compound, space group, functional, result, expt.
monoclinic AgCdGaTe3, Cm, r²SCAN+rVV10, density of states effective mass for electrons 0.080 m_0; effective density of states at the conduction band edge at 300 K 5.7e+17 cm^-3; energy distance from the lowest conduction band to the next 1.63 eV; m_h 0.40 m_0; valence band DOS mass 1.4 m_0; effective density of states at the valence band edge at 300 K 4.1e+19 cm^-3, -
triclinic Li2SrZrCl8, P-1, r²SCAN+rVV10, density of states effective mass for electrons 4.5 m_0; effective density of states at the conduction band edge at 300 K 2.4e+20 cm^-3; energy distance from the lowest conduction band to the next 0.13 eV; m_h 3.7 m_0; valence band DOS mass 4.2 m_0; effective density of states at the valence band edge at 300 K 2.1e+20 cm^-3, -
trigonal Cs3EuSb2O6, P-3m1, DFT (r2SCAN), density of states effective mass for electrons 5.3 m_0; effective density of states at the conduction band edge at 300 K 3.1e+20 cm^-3; energy offset of the next same-spin conduction band 2.83 eV; energy offset to the CBM of the other spin channel 2.82 eV; m_h 3.6 m_0; valence band DOS mass 5.8 m_0, -
Cs3SrPu2O9, Cm, DFT (r2SCAN), density of states effective mass for electrons 5.9 m_0; effective density of states at the conduction band edge at 300 K 3.6e+20 cm^-3; energy offset of the next same-spin conduction band 0.04 eV; m_h 33 m_0; valence band DOS mass 16 m_0; effective density of states at the valence band edge at 300 K 1.6e+21 cm^-3, -
triclinic Cs2TiSe2S, P-1, r²SCAN+rVV10, density of states effective mass for electrons 12 m_0; effective density of states at the conduction band edge at 300 K 1e+21 cm^-3; energy distance from the lowest conduction band to the next 0.72 eV; m_h 7.4 m_0; valence band DOS mass 8.2 m_0; effective density of states at the valence band edge at 300 K 5.9e+20 cm^-3, -
triclinic C32H30N10O4S2, P-1, r²SCAN+rVV10, density of states effective mass for electrons 7.2 m_0; effective density of states at the conduction band edge at 300 K 4.8e+20 cm^-3; energy distance from the lowest conduction band to the next 0.44 eV; m_h 28 m_0; valence band DOS mass 13 m_0; effective density of states at the valence band edge at 300 K 1.2e+21 cm^-3, -
monoclinic BaCaGeSe4, P21/m, r²SCAN+rVV10, density of states effective mass for electrons 0.91 m_0; effective density of states at the conduction band edge at 300 K 2.2e+19 cm^-3; energy distance from the lowest conduction band to the next 0.11 eV; m_h 0.69 m_0; valence band DOS mass 1.1 m_0; effective density of states at the valence band edge at 300 K 2.9e+19 cm^-3, -
monoclinic SrHfSi2O7, C2, DFT (r2SCAN), density of states effective mass for electrons 0.54 m_0; effective density of states at the conduction band edge at 300 K 9.8e+18 cm^-3; energy distance from the lowest conduction band to the next 0.27 eV; m_h 3.8 m_0; valence band DOS mass 4.4 m_0; effective density of states at the valence band edge at 300 K 2.3e+20 cm^-3, -
monoclinic KCrP2Se7, C2, r²SCAN+rVV10, density of states effective mass for electrons 3.1 m_0; effective density of states at the conduction band edge at 300 K 1.3e+20 cm^-3; energy offset of the next same-spin conduction band 0.01 eV; m_h 2.0 m_0; valence band DOS mass 3.6 m_0; effective density of states at the valence band edge at 300 K 1.7e+20 cm^-3, -
triclinic C11H12Cl2N6O, P-1, r²SCAN+rVV10, density of states effective mass for electrons 5.5 m_0; effective density of states at the conduction band edge at 300 K 3.2e+20 cm^-3; energy distance from the lowest conduction band to the next 0.11 eV; m_h 13 m_0; valence band DOS mass 14 m_0; effective density of states at the valence band edge at 300 K 1.3e+21 cm^-3, -
orthorhombic Pr2TmCuS5, Cmc21, DFT (r2SCAN), density of states effective mass for electrons 2.5 m_0; effective density of states at the conduction band edge at 300 K 9.7e+19 cm^-3; energy distance from the lowest conduction band to the next 0.21 eV; m_h 0.81 m_0; valence band DOS mass 1.2 m_0; effective density of states at the valence band edge at 300 K 3.2e+19 cm^-3, -
orthorhombic Rb5Au2OCl, Immm, r²SCAN+rVV10, density of states effective mass for electrons 1.8 m_0; effective density of states at the conduction band edge at 300 K 6.3e+19 cm^-3; energy distance from the lowest conduction band to the next 0.03 eV; m_h 1.3 m_0; valence band DOS mass 6.9 m_0; effective density of states at the valence band edge at 300 K 4.5e+20 cm^-3, -
Rb2TcI5Br, I4mm, r²SCAN+rVV10, density of states effective mass for electrons 2.2 m_0; effective density of states at the conduction band edge at 300 K 8.1e+19 cm^-3; energy offset of the next same-spin conduction band 0.09 eV; m_h 0.97 m_0; valence band DOS mass 2.2 m_0; effective density of states at the valence band edge at 300 K 8.4e+19 cm^-3, -
Sr2BiCoO6, I4/m, r²SCAN+U, density of states effective mass for electrons 0.53 m_0; effective density of states at the conduction band edge at 300 K 9.6e+18 cm^-3; energy offset of the next same-spin conduction band 0.50 eV; m_h 0.98 m_0; valence band DOS mass 2.3 m_0; effective density of states at the valence band edge at 300 K 8.7e+19 cm^-3, -
orthorhombic MgFe2F6, Pnnm, r²SCAN+U, density of states effective mass for electrons 0.95 m_0; effective density of states at the conduction band edge at 300 K 2.3e+19 cm^-3; energy offset of the next same-spin conduction band 0.35 eV; valence band DOS mass 36 m_0; effective density of states at the valence band edge at 300 K 5.3e+21 cm^-3; VB1–VB2 splitting in the spin channel of the VBM 0.00 eV, -
triclinic Dy2Co(SO4)2(TeO3)2, P-1, r²SCAN+U, density of states effective mass for electrons 12 m_0; effective density of states at the conduction band edge at 300 K 1e+21 cm^-3; energy offset of the next same-spin conduction band 0.33 eV; energy offset to the CBM of the other spin channel 0.37 eV; m_h 12 m_0; valence band DOS mass 7.6 m_0, -
Gd4OsCl4, C2/c, r²SCAN+rVV10, density of states effective mass for electrons 6.8 m_0; effective density of states at the conduction band edge at 300 K 4.4e+20 cm^-3; energy offset of the next same-spin conduction band 0.05 eV; m_h 2.0 m_0; valence band DOS mass 4.8 m_0; effective density of states at the valence band edge at 300 K 2.6e+20 cm^-3, -
MgZnMoO4, Imma, r²SCAN+U, density of states effective mass for electrons 5.2 m_0; effective density of states at the conduction band edge at 300 K 3e+20 cm^-3; energy offset of the next same-spin conduction band 1.13 eV; m_h 2.2 m_0; valence band DOS mass 2.3 m_0; effective density of states at the valence band edge at 300 K 8.6e+19 cm^-3, -
tetragonal MnInWO6, P42nm, r²SCAN+U, density of states effective mass for electrons 5.4 m_0; effective density of states at the conduction band edge at 300 K 3.1e+20 cm^-3; energy offset of the next same-spin conduction band 0.00 eV; energy offset to the CBM of the other spin channel 0.85 eV; m_h 1.6 m_0; valence band DOS mass 2.6 m_0, -
trigonal Sr2CaAs2, P-3m1, r²SCAN+rVV10, density of states effective mass for electrons 0.68 m_0; effective density of states at the conduction band edge at 300 K 1.4e+19 cm^-3; energy distance from the lowest conduction band to the next 1.41 eV; m_h 0.42 m_0; valence band DOS mass 0.74 m_0; effective density of states at the valence band edge at 300 K 1.6e+19 cm^-3, -
Ba3Pb2Cl10, R-3m, r²SCAN+rVV10, density of states effective mass for electrons 4.9 m_0; effective density of states at the conduction band edge at 300 K 2.7e+20 cm^-3; energy distance from the lowest conduction band to the next 0.16 eV; m_h 3.1 m_0; valence band DOS mass 5.4 m_0; effective density of states at the valence band edge at 300 K 3.2e+20 cm^-3, -
orthorhombic ZnBr2·2H2O, Immm, r²SCAN+rVV10, density of states effective mass for electrons 0.37 m_0; effective density of states at the conduction band edge at 300 K 5.7e+18 cm^-3; energy distance from the lowest conduction band to the next 0.71 eV; m_h 3.6 m_0; valence band DOS mass 6.5 m_0; effective density of states at the valence band edge at 300 K 4.1e+20 cm^-3, -
orthorhombic CsPbCl3, Pnma, r²SCAN+rVV10, density of states effective mass for electrons 0.54 m_0; effective density of states at the conduction band edge at 300 K 1e+19 cm^-3; energy distance from the lowest conduction band to the next 0.00 eV; m_h 0.31 m_0; valence band DOS mass 0.30 m_0; effective density of states at the valence band edge at 300 K 4.2e+18 cm^-3, -
orthorhombic MnTe, Pnma, r²SCAN+rVV10, density of states effective mass for electrons 3.8 m_0; effective density of states at the conduction band edge at 300 K 1.9e+20 cm^-3; energy offset of the next same-spin conduction band 0.06 eV; m_h 1.6 m_0; valence band DOS mass 1.8 m_0; effective density of states at the valence band edge at 300 K 5.9e+19 cm^-3, "MnTe (hexagonal, P63/mmc): hole mass 0.3 m_e (single crystal, 6e+18 carriers per cm³, 100 K, p-type, from thermopower and resistivity)"
monoclinic TiP4O12, C2/c, DFT (r2SCAN), density of states effective mass for electrons 6.6 m_0; effective density of states at the conduction band edge at 300 K 4.3e+20 cm^-3; energy distance from the lowest conduction band to the next 0.06 eV; m_h 7.6 m_0; valence band DOS mass 11 m_0; effective density of states at the valence band edge at 300 K 9.4e+20 cm^-3, -
monoclinic CoSbP, P21/c, DFT (r2SCAN), density of states effective mass for electrons 1.4 m_0; effective density of states at the conduction band edge at 300 K 4.2e+19 cm^-3; energy distance from the lowest conduction band to the next 0.00 eV; m_h 0.38 m_0; valence band DOS mass 0.80 m_0; effective density of states at the valence band edge at 300 K 1.8e+19 cm^-3, -
monoclinic BaCuSbTe3, P21/m, r²SCAN+rVV10, density of states effective mass for electrons 0.40 m_0; effective density of states at the conduction band edge at 300 K 6.2e+18 cm^-3; energy distance from the lowest conduction band to the next 0.24 eV; m_h 0.90 m_0; valence band DOS mass 3.3 m_0; effective density of states at the valence band edge at 300 K 1.5e+20 cm^-3, -
monoclinic Rb2ZrCl4F2, C2/m, r²SCAN+rVV10, density of states effective mass for electrons 5.6 m_0; effective density of states at the conduction band edge at 300 K 3.3e+20 cm^-3; energy distance from the lowest conduction band to the next 0.85 eV; m_h 3.1 m_0; valence band DOS mass 3.6 m_0; effective density of states at the valence band edge at 300 K 1.7e+20 cm^-3, -
TaV2MoO6, R3, r²SCAN+U, density of states effective mass for electrons 11 m_0; effective density of states at the conduction band edge at 300 K 9.1e+20 cm^-3; energy offset of the next same-spin conduction band 0.00 eV; m_h 33 m_0; valence band DOS mass 15 m_0; effective density of states at the valence band edge at 300 K 1.4e+21 cm^-3, -
rhombohedral Ba3ZnPtO6, R-3c, DFT (r2SCAN), density of states effective mass for electrons 14 m_0; effective density of states at the conduction band edge at 300 K 1.4e+21 cm^-3; energy distance from the lowest conduction band to the next 0.00 eV; m_h 2.7 m_0; valence band DOS mass 6.8 m_0; effective density of states at the valence band edge at 300 K 4.4e+20 cm^-3, -
orthorhombic Ca5VN5, Pbcm, DFT (r2SCAN), density of states effective mass for electrons 0.73 m_0; effective density of states at the conduction band edge at 300 K 1.6e+19 cm^-3; energy distance from the lowest conduction band to the next 0.14 eV; m_h 3.0 m_0; valence band DOS mass 3.2 m_0; effective density of states at the valence band edge at 300 K 1.5e+20 cm^-3, -
tavorite-type Li2FeV(PO4)2F2, -, r²SCAN+U, density of states effective mass for electrons 19 m_0; effective density of states at the conduction band edge at 300 K 2.1e+21 cm^-3; energy offset of the next same-spin conduction band 0.00 eV; m_h 21 m_0; valence band DOS mass 14 m_0; effective density of states at the valence band edge at 300 K 1.4e+21 cm^-3, -